Calculated properties

When monoclinic SnGeSiO$_{6}$ [P2, no. 3] is calculated with MACE-MPA-0 (machine-learned potential), the unit cell volume is 158.4 Å³ and the number of atoms in the cell is 9.

We ran DFT (r2SCAN) on triclinic barium copper ruthenium oxide BaCuRuO$_{5}$ [P$\bar{1}$, no. 2] and found that its conventional cell volume (16 atoms) is 207.0 Å³.